Task: estimate the SevenNet-l3i5 (machine-learned potential) result for O3 Pb1 Sn1 (Pnma, No. 62).
Answer: volume of the unit cell 281.2 Å³ and number of atoms in the cell 20

Q: What does DFT-r2SCAN give for Ba2Pt6SnSi (C2/m)?
A: The cell volume is 450.0 Å³ and the number of atoms in the cell is 20.

Q: What does DFT-r2SCAN give for Cd5 Hg1 S3 Se3 (P3m1, No. 156)?
A: The unit-cell volume (Z = 1) is 327.4 Å³.

Task: estimate the DFT-PBEsol result for Co3 Ga2 V1 (Cmmm, No. 65).
Answer: volume of the unit cell (12 atoms) 138.2 Å³ and volume per atom 11.52 Å³

Q: What does DFT-r2SCAN give for B5 Y2 (C2/c, No. 15)?
A: The conventional cell volume (56 atoms) is 704.5 Å³.

Task: estimate the DFT-PBEsol result for O3 Sn1 Ti1 (Amm2, No. 38).
Answer: cell volume V 124.2 Å³ and number of formula units Z 2

Task: estimate the DFT-r2SCAN result for Sc5Zr2 (C2/c).
Answer: unit-cell volume (Z = 4) 681.0 Å³ and volume per atom 24.32 Å³

Task: estimate the r2SCAN+D3(BJ) result for Zr3SSe3Te2 (Cm).
Answer: unit cell volume (18 atoms) 488.1 Å³